According to PBEsol, Mg$_5$Zn in No. 187 has a unit cell volume of 125.9 Å³ and a number of formula units Z of 1. According to r2SCAN+U, MnFeF6 in P2/c has a volume of the unit cell of 201.0 Å³ and a number of formula units Z of 2.